DFT results

Compound & Symmetry & System & Method & Remark & Result \\
\hline
La3(SeO3)4F & P63mc & - & DFT-r2SCAN & - & electron effective mass for density of states calculations 3.3 m₀; effective DOS N$_c$ (T = 300 K) 1.5e+20 per cm³; E$_{CB2}$ − E$_{CB1}$ 0.00 eV; effective mass of holes 10 m₀; effective hole mass for density of states calculations 11 m₀; VB effective density of states at room temperature 9.8e+20 per cm³ \\
TaNbN & P-3m1 & - & OFR2 & - & electronic DOS in a window of about ±0.2 eV centered on the Fermi energy 0.443 states/eV per atom \\
PdPtCuAu & P4mm & - & DFT-r2SCAN & - & size of the Cu NMR quadrupolar coupling C$_Q$ 1.99 MHz; highest zero-field quadrupole resonance frequency of the Cu nuclei 0.995 MHz \\
amorphous (HfO$_2$)$_{0.461}$(BaO)$_{0.283}$(SiO$_2$)$_{0.209}$(Al$_2$O$_3$)$_{0.047}$ & - & - & r2SCAN+rVV10 & a learned potential made the glass; this method failed its lab check; its conductivities tend to be low & Allen-Feldman thermal conductivity at 100 K 0.302 W/(m K); Allen-Feldman thermal conductivity at 150 K 0.389 W/(m K); Allen-Feldman thermal conductivity at 200 K 0.453 W/(m K); Allen-Feldman thermal conductivity at 250 K 0.498 W/(m K); Allen-Feldman thermal conductivity at 400 K 0.574 W/(m K); Allen-Feldman thermal conductivity at 500 K 0.598 W/(m K) \\
CaMgP$_2$O$_7$ & P-1 & - & r2SCAN with HSE06 band edges & only lower bounds & n-type doping limit below the CBM 2.31 eV \\
Cs$_2$SrPaSe$_4$ & P2/m & - & r2SCAN+rVV10 & - & centre of gravity of the occupied Se 4p states with respect to the top of the valence band -2.65 eV \\
FeNi14Ru & Amm2 & - & DFT-r2SCAN & - & magnetization M 0.9 μ_B/atom \\
Ni$_2$Pt & C2/m & - & DFT-r2SCAN & - & slope of ln(magnetic moment) vs. ln(volume) 0.82; bulk modulus (K) 225 GPa \\
TiVO4 & I41md & - & MACE-MPA-0 (machine-learned potential) & - & average volume per atom 11 Å³/atom \\
schafarzikite-type ZnSb$_2$O$_4$ & - & V$_\text{O}$ defect, 8h site at (0.14, 0.4, 0), under the most favorable growth conditions for the defect & r2SCAN with HSE06 band edges & further charges may be stable & defect formation energy ΔH$_D$,q (q = +2, E$_F$ = E$_V$) -2.61 eV; defect formation energy ΔH$_D$,q (q = +1, E$_F$ = E$_V$) -0.35 eV; defect formation energy ΔH$_D$,q (q = 0, E$_F$ = E$_V$) 1.69 eV \\
PtNO$_2$F$_6$ & Cmmm & - & rev-vdW-DF2 & - & formation energy per atom -1.0 eV/atom \\
Y$_4$Ir$_2$Zn & R-3m & - & DFT-r2SCAN & - & ε$_2$^inter(3 eV) 10; ε$_2$^inter(5 eV) 12 \\
EuTa$_6$O$_{16}$ & Amm2 & - & DFT-r2SCAN & - & electric field gradient V$_{zz}$ at Eu 16.0 ×10²¹ V/m²; asymmetry parameter of the electric field gradient at Eu 0.27; size of the Eu NMR quadrupolar coupling C$_Q$ 349 MHz; highest zero-field quadrupole resonance frequency of the Eu nuclei 103 MHz \\
Zn$_2$SnSiP$_4$ & I-4 & - & DFT-r2SCAN & - & bulk modulus 82 GPa \\
NbSeBr3 & P2/c & - & r2SCAN+SOC & The undoped crystal's own electrons and holes change the coefficient by 10 μV/K or more up to 10¹⁹ per cm³ at 900 K, and the second set's often at heavier doping and lower temperature too. Those values hang on the gap, and on giving electrons and holes the same relaxation time. r2SCAN usually makes a gap too narrow. HSE06 gives these bands a gap of 1.68 eV & undoped Seebeck coefficient α at 600 K (scattering rate ∝ DOS) -137 μV K⁻¹; undoped Seebeck coefficient α at 900 K (scattering rate ∝ DOS) -116 μV K⁻¹ \\
Ag$_2$Cr$_2$TiSe$_6$ & P-31m & - & DFT-r2SCAN & - & average volume per atom 21 Å³/atom \\